Computed values

[PBEsol] Zn₃MgSTeSe₂ (Pmm2): isotropic shear modulus μ (Hill approximation) = 23.52 GPa, Young's modulus (Voigt–Reuss–Hill average) = 62.13 GPa, largest normal-mode wavenumber at the simulation cell's Brillouin-zone center = 305.8 1/cm, ΔE_mix vs. Pmm2 MgZn₃SSe₃ and Pmm2 MgZn₃STe₃ = 11.80 meV per atom, νH = 0.321, vL (polycrystal) = 4.348 km s⁻¹
[MACE-MPA-0 (machine-learned potential)] sodium lanthanum titanate (NaLaTi₂O₆) (P4/mmm): isotropic shear modulus μ (Hill approximation) = 95.52 GPa, Young's modulus (Voigt–Reuss–Hill average) = 245.3 GPa, C11 = 330.7 GPa, C12 = 100.6 GPa, C13 = 130.3 GPa, C33 = 319.3 GPa
[PET-OMAD-S (machine-learned potential)] orthorhombic perovskite VCaO₃: isotropic shear modulus μ (Hill approximation) = 99.24 GPa, Young's modulus (Voigt–Reuss–Hill average) = 254.4 GPa, νH = 0.282, vL (polycrystal) = 8.594 km s⁻¹, aggregate shear-wave velocity VS = 4.736 km s⁻¹, Debye temperature from elastic wave velocities = 719.1 K [experimental value: Debye temperature = 368 K]
[PET-OMat-S (machine-learned potential)] Al₂Pt₅Sc (I4/mmm): isotropic shear modulus μ (Hill approximation) = 82.67 GPa, Young's modulus (Voigt–Reuss–Hill average) = 216.2 GPa, C11 = 270.9 GPa, C12 = 142.4 GPa, C13 = 151.9 GPa, C33 = 255.0 GPa
[HSE06] MnCd₄Se₄Te (I-4): isotropic shear modulus μ (Hill approximation) = 15.90 GPa, Young's modulus (Voigt–Reuss–Hill average) = 42.94 GPa, C11 = 65.38 GPa, C12 = 36.87 GPa, C13 = 41.58 GPa, C33 = 60.30 GPa
[PET-OMAD-S (machine-learned potential)] Ag₃Au₂ (C2/m): isotropic shear modulus μ (Hill approximation) = 36.09 GPa, Young's modulus (Voigt–Reuss–Hill average) = 98.99 GPa, νH = 0.372, vL (polycrystal) = 3.522 km s⁻¹, aggregate shear-wave velocity VS = 1.592 km s⁻¹, Debye temperature from elastic wave velocities = 209.0 K
[PET-OMat-S (machine-learned potential)] In₂Hf₄CO (P-3m1): isotropic shear modulus μ (Hill approximation) = 61.18 GPa, Young's modulus (Voigt–Reuss–Hill average) = 157.2 GPa, C11 = 199.1 GPa, C12 = 62.20 GPa, C13 = 95.25 GPa, C33 = 197.3 GPa
[MACE-MPA-0 (machine-learned potential)] Al₆MoNb (P4/mmm): isotropic shear modulus μ (Hill approximation) = 102.1 GPa, Young's modulus (Voigt–Reuss–Hill average) = 252.2 GPa, C11 = 238.2 GPa, C12 = 162.9 GPa, C13 = 69.39 GPa, C33 = 345.3 GPa